First-principles data

LaCr3(BO3)4 (No. 155), at 600 K | r²SCAN+U | phonon thermal conductivity along the a axis: 4.3 W m⁻¹ K⁻¹ | lattice thermal conductivity κl in the b direction: 4.3 W m⁻¹ K⁻¹ | κL,c: 3.7 W m⁻¹ K⁻¹
WPt8 (No. 139) | DFT-r2SCAN | resistivity–mean free path product along the worst axis: 9.19 ×10⁻¹⁶ Ω m²